DFT-PBEsol predicts that Al1 Ga2 N3 (R3) has a volume of the unit cell (hexagonal axes) of 398.3 Å³ and a number of formula units Z of 6.
vdW-DF3-opt1 gives C3 Nb4 Zr2 (P-3m1) a volume of the unit cell (9 atoms) of 132.4 Å³.
DFT-r2SCAN gives Mo1 Rh5 Zr6 (Cmmm) a cell volume V (Z = 2) of 425.5 Å³.
r2SCAN+rVV10 predicts that Al1 Co4 Ta1 (F-43m) has a unit cell volume of 281.7 Å³, a number of formula units Z of 4 and a volume per atom of 11.74 Å³.